Within r²SCAN+rVV10, GaHgSbTe (space group R3m) is found to have an ε_2 at 0.5 eV excluding the intraband (Drude) term of 2.8, an ε_2 at 0.75 eV excluding the intraband (Drude) term of 3.0, an ε_2 at 1 eV excluding the intraband (Drude) term of 3.3, an ε_2 at 1.25 eV excluding the intraband (Drude) term of 3.9, an ε_2 at 1.5 eV excluding the intraband (Drude) term of 7.5 and an ε_2 at 2 eV excluding the intraband (Drude) term of 14.

Within PBEsol, Mg2PtAg (space group Pmmm) is found to have an atomic volume of 16.5 Å³/atom.

Within r²SCAN, CdGeO3 perovskite (temp. 600 K) is found to have a force from third-order IFCs as % of that from second-order IFCs at classical thermal displacements of 20, a percentage contribution of four-phonon processes to the scattering of heat-carrying phonons of 13 and a coherence contribution to lattice thermal conductivity in percent of 24.

A strontium atom occupying a hafnium lattice site complexed with the fluorine interstitial (Sr_Hf–F_i) in baddeleyite-type HfO2 was studied in r²SCAN (remark: Sr_Hf–F_i(-1) can rearrange into a lower defect; the host may rearrange around Sr_Hf–F_i(-1); Sr_Hf–F_i can rearrange into a lower defect), where its (3-/-) CTL above the VBM equals 1.40 eV.

Zn2Sn2AsBi2Sb (space group P1) was studied in HSE06, where its energy of mixing ΔE_mix (reference states: Zn2Sn2AsSb3 and Zn2Sn2AsBi3, both in space group C2) equals -0.313 meV/atom.

rubidium cerium bromide (Rb2CeBr6) (space group P21/c) was studied in r²SCAN+rVV10, where its hole effective mass perpendicular to the ab plane equals 2.0 m₀, its effective hole mass parallel to b equals 3.6 m₀ and its effective hole mass parallel to a equals 4.0 m₀.

lithium strontium tantalum oxide (LiSr3TaO6) (space group R-3c) was studied in r²SCAN, where its root-mean-square displacement of Li along one axis at 298 K equals 0.232 Å, its root-mean-square displacement of Sr along one axis at 298 K equals 0.081 Å, its root-mean-square displacement of Ta along one axis at 298 K equals 0.066 Å and its root-mean-square displacement of O along one axis at 298 K equals 0.106 Å.

Within r²SCAN, hafnium manganese gallium germanide (HfMn6GaGe5) (space group P6mm) is found to have a mean atoms-in-molecules (AIM) charge on Hf of 1.61 e, a mean atoms-in-molecules (AIM) charge on Mn of 0.24 e, a mean atoms-in-molecules (AIM) charge on Ga of -0.14 e and a mean atoms-in-molecules (AIM) charge on Ge of -0.58 e.

Within r²SCAN+rVV10, KZr6C4Te4 (space group P2/m) is found to have a bulk elastic modulus of 70 GPa.

zinc tin oxide (ZnSnO) (space group P3m1) was studied in r²SCAN+rVV10, where its mass per unit volume equals 6.59 g cm⁻³, its E_hull (compound itself excluded from the hull) equals 71 meV/atom, its cohesive energy E_c equals 3.70 eV/atom and its N(E_F) equals 0.15 per eV per atom.

Within r²SCAN with spin–orbit coupling, monoclinic NaSbS2 (space group C2/c) is found to have a σ/τ in the direction of maximum conductivity at zero doping and T = 600 K of 0.00013 ×10¹⁸ per Ω m s, a σ/τ in the direction of maximum conductivity at zero doping and T = 900 K of 0.011 ×10¹⁸ per Ω m s, a second-largest principal value of intrinsic σ/τ at 600 K of 0.00011 ×10¹⁸ per Ω m s, a second-largest principal value of intrinsic σ/τ at 900 K of 0.0087 ×10¹⁸ per Ω m s, a smallest eigenvalue of the σ/τ tensor at zero doping and 600 K of 2.4e-05 ×10¹⁸ per Ω m s and a smallest eigenvalue of the σ/τ tensor at zero doping and 900 K of 0.0019 ×10¹⁸ per Ω m s.

Within r²SCAN, intermetallic In2Al (space group I4/mcm) is found to have a free-carrier plasma energy without interband screening of 8.93 eV, a minimum unscreened plasma energy over polarizations of 8.79 eV, a lowest plasmon energy of 11.89 eV, a −ε′/ε″ (633 nm) of 2.2, a fraction of incident sunlight absorbed by an opaque specimen of 11 % and a visible light transmittance of a 10 nm film of 12 %.

Within r²SCAN+rVV10, Ag(001) on Ta2O5(110) (B-type pentoxide structure) is found to have an interfacial separation of 2.17 Å.

copper gallium selenide (CuGa5Se8) (space group P-42m) (temp. 300 K) was studied in r²SCAN, where its single-grain lattice thermal conductivity κ_l (a axis, 100 nm grain) equals 3.9 W/mK, its lattice contribution to the thermal conductivity along b within one grain of size 100 nm equals 3.9 W/mK and its lattice thermal conductivity along the c axis within a single 100 nm grain equals 2.3 W/mK.

Nd3TaO7 (space group C2221) (at 300 K) was studied in r²SCAN, where its κ-weighted median phonon group velocity for transport along the least conductive direction equals 1.8 km s⁻¹ and its median relaxation time τ of the heat carriers in the most thermally resistive direction equals 7.5 ps.

Within r²SCAN, strontium indium germanide (Sr5InGe2) (space group I4/mcm) is found to have a g(E_F) of 0.29 per eV per atom.